Calculated properties

Ac2O2Te (I4/mmm, No. 139) by an optimally tuned hybrid with spin-orbit coupling → theoretical energy gap 3.21 eV
YAgSe2 (P-3m1, No. 164) by HSEsol → theoretical energy gap 1.73 eV